DFT results

[HSE] SnBi2Po2Te2 (R-3m): computed band gap = 0.42 eV
[r2SCAN+rVV10] LiCu2P2 (I4/mmm, #139), (100) facet: surface energy = 0.98 J/m²
[GGA-PBEsol] WC-type molybdenum monophosphide, +1.5% biaxial strain in the (10-10) plane: lattice constant c = 3.221 Å, density = 7.327 g/cm³, mean distance to the nearest neighbour = 2.448 Å, shortest distance from Mo to its first shell of neighbours = 2.448 Å, longest distance from Mo to its first shell of neighbours = 2.460 Å, strain normal to the (10-10) plane = -1.187 %; vs expt.: unstrained MoP (P-6m2): density = 7.34 g/cm³; unstrained MoP (WC type, P-6m2): a = 3.23, c = 3.2 Å
[HSE06@PBE] InAl2As3 (Imm2): computed smallest direct gap = 1.813 eV
[PET-OMat-S (machine-learned potential)] delafossite CuRhO2 (R-3m): bulk modulus = 157 GPa
[r²SCAN] VAlN2 (P-4m2, #115): density of states within about 0.2 eV of the Fermi level = 0.270 states/eV per atom, mean Fermi velocity = 1.744 10⁵ m/s, spin polarisation near the Fermi level = 98.89 %, largest spin moment on one atom = 1.784 μB
[HSE] RbF3 (R-3m, #166): computed least direct gap = 4.28 eV
[PBEsol, at 300 K with vibrations] TiNb2GeC2 (P63/mmc, #194): volume at 300 K with vibrations by PBEsol = 12.71 Å³ per atom
[r²SCAN] Na2UO4 (Cmmm): density = 5.11 g/cm³, energy above competing phases = 56 meV/atom, cohesive energy = 5.47 eV/atom; vs expt.: density = 5.71 g/cm³ (orthorhombic)
[r²SCAN] potassium lutetium tetrafluoride (I41/amd, #141): formation energy = -3.91 eV per atom
[r²SCAN] TiNb2Ge2 (P4/mbm, #127): formation energy = -0.62 eV per atom
[HSE] zinc nitride fluoride (P41212, #92): computed least direct gap = 2.70 eV
[r²SCAN] Tl2Sr2CuO6 (I4/mmm, #139): magnetic moment = 0.00 μB per atom
[r2SCAN+rVV10] NiTeO4 (Cmmm, #65): formation energy = -1.17 eV per atom
[GGA-PBEsol] Au4InBi (R3, #146), -1.5% biaxial strain in the (0001) plane: lattice constant a = 5.478 Å, lattice constant c = 13.92 Å, density = 15.31 g/cm³, mean distance to the nearest neighbour = 2.862 Å, shortest distance from Au to its first shell of neighbours = 2.811 Å, longest distance from Au to its first shell of neighbours = 3.598 Å
[r²SCAN] CeAu4Si12 (Im-3): computed band gap = 0.00 eV
[HSE] TlInF4 (Cmcm, #63): formation energy = -2.40 eV per atom
[PBE+D3] nitronium hexafluorobromate (R-3, #148): magnetic moment = 0.00 μB per atom
[GGA-PBEsol] BaLaAgCl6 (P-6, #174): density = 4.41 g/cm³
[r²SCAN] elpasolite Cs2KScCl6: shear modulus = 10 GPa, Young's modulus = 25 GPa
[GGA-PBE] Pb4O3Br2 (P42/mcm): density = 7.70 g/cm³, energy above competing phases = 55 meV/atom, cohesive energy = 3.71 eV/atom
[r2SCAN+rVV10] NbXeBr5 (P-1, #2): volume = 34.6 Å³ per atom
[PBE+D3(BJ)] cadmium dichloride (R-3m, #166), freestanding sheet, 3 layers: cleavage energy = 0.20 J/m²
[MACE-MPA-0+D3(BJ) (machine-learned potential)] Sn4GeSe10 (P-3m1, #164), +2.4% uniaxial strain along [1-100]: volume = 25.1 Å³ per atom
[GGA-PBEsol] BaHg4In2Ge2 (P4/mmm): magnetic moment = 0.00 μB per atom
[r²SCAN] Co4MnSe4 (R3m, #160): formation energy = -0.25 eV per atom
[r2SCAN+rVV10] NaHfSeS (R-3m): magnetic moment = 0.00 μB per atom
[r²SCAN] Ba3Ga3Ge2TaO14 (P321, #150): magnetic moment = 0.00 μB per atom
[AM05] NbMoCSi (P3m1, #156): density of states within about 0.2 eV of the Fermi level = 0.685 states/eV per atom, mean Fermi velocity = 2.780 10⁵ m/s, Drude plasma energy (mean over directions) = 3.668 eV, Drude plasma energy (in the basal plane) = 3.594 eV, Drude plasma energy (along c) = 3.811 eV, resistivity times mean free path, ρλ (mean over directions) = 11.93 10⁻¹⁶ Ω m²
[GGA-PBE] Hf2Al4C5 (R-3m, #166): density = 6.63 g/cm³, energy above competing phases = 23 meV/atom, cohesive energy = 6.37 eV/atom, states at Fermi level = 0.182 per eV per atom
[an optimally tuned hybrid (PBE-based)] RbAuH2 (P63/mmc, #194): tuned share of exact exchange at short range = 50.9 %, spread of the Wannier function that it's tuned on = 2.80 Å²
[r2SCAN+rVV10, averaged at 300 K] Ca3SbI3 (Pm-3m, #221): mean hole mass = 0.48 mₑ